Computed values

With rev-vdW-DF2, we obtain for NpOI in P4/nmm, no. 129 (remark: other calculations of this phase find no net moment) a total magnetic moment of 4.00 μB per formula unit.
With PBEsol, we obtain for AgGdGe in P-62m, no. 189 (remark: in its own antiferromagnetic order) a total magnetic moment of 0.00 μB per formula unit.
Calculations on TlLiPo in Pnma, no. 62 with r2SCAN+rVV10 yield a total magnetic moment of 0.00 μB per formula unit.
With r2SCAN, we obtain for ZnMn4O8 in R-3m a total magnetic moment of 4.00 μB per formula unit.
Calculations on Co2P2O7 in P-1 with r2SCAN+U yield a total magnetic moment of 0.00 μB per formula unit.
Calculations on NiPt7Si8 in Pm with r2SCAN yield a total magnetic moment of 0.00 μB per formula unit.
Calculations on Ra2CdO3 in Pnma with r2SCAN+rVV10 yield a total magnetic moment of 0.00 μB per formula unit.
Calculations on SrAcPt2Sb2 in P-3m1 with r2SCAN yield a total magnetic moment of 0.00 μB per formula unit.
Calculations on Mo3Li4Cs2O12 in P1, no. 1 with r2SCAN yield a total magnetic moment of 0.00 μB per formula unit.
With r2SCAN+rVV10, we obtain for chalcopyrite SnMgAs2 a total magnetic moment of 0.00 μB per formula unit.
Calculations on BiMnLaO6 in P312, no. 149 with r2SCAN+rVV10 (remark: not the ground state) yield a total magnetic moment of 3.00 μB per formula unit.
Calculations on MoTiSe in P4/nmm, no. 129 with rev-vdW-DF2 yield a total magnetic moment of 0.00 μB per formula unit.